We ran derived from the Bethe-Salpeter equation (on r2SCAN's bands, from G0W0's gap), with any spin-orbit correction on orthorhombic Si2(CN2)N2 [Aea2] and found that its optical gap (first bright exciton, SOC-corrected) is 6.53 eV.